Simulation summary

In4SbAs3Ge4S4 in R3m by r²SCAN -> unit cell volume (hexagonal axes) 1251 Å³, number of formula units Z 3
Cs4CuAlTe4 in I222 by r²SCAN -> cell volume 858.6 Å³, number of atoms in the cell 20, volume per atom 42.93 Å³
La2Pt2Zn in C2/m by HSEsol -> unit cell volume 221.6 Å³, number of atoms in the cell 10
SnGe2S3 in No. 123 by r²SCAN -> cell volume V (12 atoms) 256.6 Å³
Zn2OF2 in C2/c by rev-vdW-DF2 -> cell volume V 238.2 Å³, number of atoms in the cell 20
Ge3InGaTe6 in R3m by r²SCAN+rVV10 -> unit-cell volume (hexagonal axes) 922.0 Å³, number of formula units Z 3, volume per atom 27.94 Å³
Zr2CoAs2 in No. 194 by LDA -> unit cell volume (Z = 2) 166.0 Å³, volume per atom 16.60 Å³
YPt2In in No. 11 by GGA-PBEsol -> volume of the unit cell (Z = 2) 157.3 Å³
Sn2Ge4SeSTe4 in No. 6 by GGA-PBE -> volume of the conventional unit cell (12 atoms) 336.2 Å³
Pd2PbGe in No. 31 by LDA -> unit cell volume (8 atoms) 142.4 Å³
Pb3Br4Cl10 in C2/m by r²SCAN+rVV10 -> volume of the conventional unit cell 1013 Å³, number of formula units Z 2
CsRbK2Pt2Te4 in No. 5 by HISS -> unit-cell volume 700.9 Å³, number of formula units Z 2, volume per atom 35.05 Å³
GeSc2Te4 in No. 160 by LDA -> cell volume (hexagonal axes, Z = 3) 571.5 Å³
SrMgAg2Au4 in R-3m by r²SCAN -> unit cell volume (hexagonal axes) 499.0 Å³, number of formula units Z 3
AgPt7Ge2 in No. 8 by optB86b-vdW -> cell volume 330.5 Å³, number of formula units Z 2
TaCu in No. 129 by GGA-PBEsol -> cell volume (4 atoms) 59.13 Å³